Computed values

According to r²SCAN+rVV10, Ba$_{7}$In$_{3}$O$_{2}$ (space group I4/mmm) has a bulk modulus B of 31 GPa.
According to DFT (r2SCAN), F$_{8}$Pb$_{2}$Pt (space group C2/m) has a main component V$_{zz}$ of the EFG tensor at Pb of 18.1 ×10²¹ V/m² and a (V$_{xx}$ − V$_{yy}$)/V$_{zz}$ at the Pb site of 0.74.